Calculated properties

[DFT (r2SCAN)] Al4Co2Sc3 (P-6), (0001)-layered antiferromagnetic order: density of states within about 0.2 eV of the Fermi energy = 0.437 states/eV per atom, near-EF spin polarization = -11.08 %, maximum atom-resolved spin moment = 0.914 μB, relative energy (reference: run with ferromagnetic initial moments) = -14.70 meV per Co atom
[PBEsol+DMFT] AlMg2Ni2 (Immm): highest long-lived on-site d-electron moment in the paramagnetic (PM) phase = 0.023 μB, maximum equal-time d-shell moment = 0.894 μB, ratio of the quasiparticle effective mass to the band mass = 1.123
[MACE-MPA-0 (machine-learned potential)] CuFe2MnN (P4/mmm): lowest ω_opt(Γ) (< 0 if imaginary) = 136.4 cm⁻¹
[DFT (r2SCAN)] MnO6Pt3 (Cmmm) (remark: not the ground state): maximum atom-resolved spin moment = 4.398 μB
[DFT (r2SCAN)] BiLaO3 (Pnma): ΔE_hull = 79 meV/atom, cohesive energy per atom = 5.41 eV atom⁻¹, ρ = 7.64 g/cm3, formation energy E_f calculated with spin–orbit coupling (SOC) = -2.380 eV atom⁻¹
[MACE-MPA-0 (machine-learned potential)] AuBr4Cl2Cs2Cu (I4/mmm), uniaxially strained by -1% along [100]: elastic strain energy = 0.106 meV/atom, uniaxial normal stress (compression negative) = -0.098 GPa
[r²SCAN+rVV10 with HSE06 band edges] Ag2CdGeSeTe3 (Cm), vacant tellurium site, 4b site (0.12, 0.23, 0.73), under growth conditions most favorable to the defect (remark: further charges may be stable): energy of formation for net charge +2 with the electron chemical potential at the VBM = 1.88 eV, energy of formation for net charge +1 with the electron chemical potential at the VBM = 1.91 eV, energy of formation for net charge 0 with the electron chemical potential at the VBM = 1.60 eV
[PET-OMat-S (machine-learned potential)] PdV2 (Fd-3m): lowest ω_opt(Γ) (< 0 if imaginary) = 125.0 cm⁻¹
[hybrid DFT (HSE06)] Nb8Pt (I4/mmm), (100) surface plane, t_film = 9.7 Å (remark: doubtful: it includes the strain energy of another functional's geometry): γ_surf = 3.07 J m-2
[PET-OMat-S (machine-learned potential)] AgCdCuGeS2Te2 (C2), cell parameters taken from CuAgCdSiS2Te2: lowest ω_opt(Γ) (< 0 if imaginary) = 20.41 cm⁻¹
[HSE06+SOC] BaGe7P12 (R-3), electrons as charge carriers: thermopower S with 1e+18 carriers/cm³ at 900 K = -737 uV/K, thermopower S with 1e+19 carriers/cm³ at 900 K = -539 uV/K, thermopower S with 1e+20 carriers/cm³ at 900 K = -341 uV/K, thermopower S with 1e+21 carriers/cm³ at 900 K = -141 uV/K
[DFT (r2SCAN)] Ca2Pd3PtSi4 (P-4m2): perceptual lightness L* = 85, a* = -3, b* coordinate in CIELAB colour space = 15, C*ab = 15
[r²SCAN+rVV10] BiK4Np3S8 (R-3m): mean atomic volume = 27.0 Å^3/atom
[hybrid DFT (HSE06)] LaOSbZn (P4/nmm), carbon replacing antimony: acceptor level (0/-1) above Ev = 0.01 eV, acceptor level (0/-1) below Ec = 0.57 eV
[DFT (r2SCAN)] B4V3 (Immm): reflectance at 450 nm = 49 %, reflectance at 550 nm = 54 %, reflectance at 633 nm = 55 %, reflectance at 650 nm = 54 %
[DFT (r2SCAN)] Y7Hf (Fm-3m): maximum spin moment within an atomic sphere = 0.92 μB